## Al3GaPAs3 (R3m)
PBEsol results
formation energy per atom: -0.42 eV/atom

## TcK$_5$O$_6$ (C2/m, No. 12)
r²SCAN results
formation energy per atom: -1.68 eV/atom

## TcZr$_2$ (Cmcm, No. 63)
r²SCAN results
formation energy per atom: -0.31 eV/atom

## NbCs$_2$BrCl$_6$ (P-1, No. 2)
r2SCAN+rVV10 results
formation energy per atom: -1.84 eV/atom

## TiAu5Zn4 (Pmmm)
r²SCAN results
formation energy per atom: -0.28 eV/atom

## AgRbK2OI2 (I4mm)
HSE06 results
formation energy per atom: -1.15 eV/atom

## CaSnO3 (I4/mcm)
PBEsol results
formation energy per atom: -2.29 eV/atom

## Co7LiCu4 (Pmm2)
SevenNet-0 (machine-learned potential) results
formation energy per atom: 0.09 eV/atom